DFT results

Ba6AsP3 in R3 by HSE06 + SOC → intrinsic Seebeck coefficient at 900 K -662 μV K⁻¹